| crystal | symmetry | theory | result |
|---|---|---|---|
| AgCu2Sn4 | R-3m | HSE06 | cell volume (hexagonal axes) 453.7 Å³; number of formula units Z 3 |
| Sc3PbC | Pm-3m | r2SCAN | cell volume 94.44 Å³; number of formula units Z 1; volume per atom 18.89 Å³ |
| Ru4HfZrSi4 | P4/mmm | PET-OMat-S (machine-learned potential) | cell volume 156.2 Å³; number of formula units Z 1 |
| ZrNbVN3 | P-3m1 | MS-PBEl | cell volume 125.0 Å³; number of formula units Z 2 |
| AgCuSnSe3 | Cm | MACE-MPA-0 (machine-learned potential) | cell volume 313.8 Å³; number of atoms in the cell 12; volume per atom 26.15 Å³ |
| LiPd2Sn | Fm-3m | r2SCAN | cell volume 249.3 Å³; number of atoms in the cell 16; volume per atom 15.58 Å³ |
| HfTi2N2 | C2/m | r2SCAN | cell volume (Z = 4) 244.8 Å³ |
| Ge2Sb4SeTe7 | Cm | r2SCAN+rVV10 | cell volume 854.5 Å³; number of formula units Z 2 |
| Pd7Li | Fm-3m | r2SCAN+rVV10 | cell volume 460.5 Å³; number of atoms in the cell 32 |
| PdBe | Pnma | r2SCAN | cell volume 89.28 Å³; number of atoms in the cell 8 |
| Nb5CrGa2 | P-4m2 | PBEsol | cell volume 128.2 Å³; number of atoms in the cell 8 |
| HgAlSBr | P3m1 | PET-OMat-S+D3(BJ) (machine-learned potential) | cell volume (Z = 1) 108.5 Å³ |
| RbC | P-62m | PBEsol | cell volume 318.1 Å³; number of atoms in the cell 12 |
| zinc blende indium(III) arsenide | - | PBEsol+D3(BJ) | cell volume (Z = 4) 223.7 Å³ |
| ScInSe3 | P21/m | PET-MAD-S 1.6+D3(BJ) (machine-learned potential) | cell volume (Z = 2) 271.0 Å³ |
| calcite-type zinc carbonate | - | r2SCAN | cell volume (hexagonal axes, Z = 6) 280.2 Å³ |
| MgV3N | Pm-3m | PBEsol | cell volume 61.98 Å³; number of atoms in the cell 5 |
| NbNiGe2Si2 | C2 | PET-OMat-S (machine-learned potential) | cell volume (Z = 2) 179.3 Å³; volume per atom 14.95 Å³ |
| Ir2PtCuAl4 | C222 | r2SCAN+SOC | cell volume 219.5 Å³; number of atoms in the cell 16 |
| V2Mn2Co2GeSi | P-4m2 | r2SCAN | cell volume 91.52 Å³; number of formula units Z 1 |
| Bi2InSbSe6 | R3m | rVV10 | cell volume (hexagonal axes) 862.2 Å³; number of atoms in the cell 30 |
| ZrGe3Si2N8 | R-3m | PBEsol | cell volume (hexagonal axes, Z = 3) 422.7 Å³ |
| Tl2CrTiCl6 | C2 | r2SCAN | cell volume 1035 Å³; number of atoms in the cell 40; volume per atom 25.88 Å³ |
| CdAg5 | F-43m | PBEsol | cell volume 440.2 Å³; number of formula units Z 4; volume per atom 18.34 Å³ |